A neutral magnesium monovacancy (V<sub>Mg</sub>) in Y-Mg-Pd compound YMgPd (space group P-62m) (Mg-rich growth conditions) was studied in r2SCAN meta-GGA, where its defect formation energy (no ionic relaxation) equals 1.55 eV and its change in net magnetisation equals 0.0 Bohr magnetons. Within r2SCAN meta-GGA, a neutral zinc monovacancy (V<sub>Zn</sub>) in Li-Pm-Sm-Zn compound LiPmSmZn (space group P4mm) (Zn-rich growth conditions) is found to have a defect formation energy (no ionic relaxation) of 1.79 eV and a change in net magnetisation with 4f moments omitted of 0.2 Bohr magnetons. A neutral tin monovacancy (V<sub>Sn</sub>) in titanium tin oxide (TiSn<sub>2</sub>O<sub>4</sub>) (space group P4<sub>2</sub>/mbc) (Sn-rich growth conditions) was studied in r2SCAN meta-GGA, where its defect formation energy (no ionic relaxation) equals 4.63 eV. A neutral O vacancy in LaY3O6 (space group C2) (site 4c at 0.15 0.63 0.53, O-rich) was studied in r2SCAN meta-GGA, where its defect formation energy (no ionic relaxation) equals 7.02 eV and its change in net magnetisation equals 0.0 Bohr magnetons.